Calculated properties

r2SCAN run on Cr3Si deposited on ZnO(000-1) finished: areal energy density of the interface = 0.87 J m-2
r2SCAN run on ZrMo2 deposited on Ge(111) finished: areal energy density of the interface = 0.04 J m-2
r2SCAN run on GdSi2 on Si(110), with segregated Pt finished: areal energy density of the interface = 0.17 J m-2
r2SCAN run on RhSi deposited on AlP(001) finished: areal energy density of the interface = 1.40 J m-2